Task: estimate the PET-OMat-S (machine-learned potential) result for tetragonal Hf<sub>4</sub>MoWPb<sub>2</sub> in P4/mmm (remark: doubtful: it relaxed to a cell whose proportions differ from the given one's by over 8%).
Answer: ΔH<sub>mix</sub> relative to Hf<sub>2</sub>MoPb (P4/mmm) and Hf<sub>2</sub>WPb (P4/mmm) 1.793 meV atom⁻¹